DFT results

When ordered Sc₀.₅In₀.₅N (P3m1) is calculated with MS2, the volume is 15.0 Å³ per atom.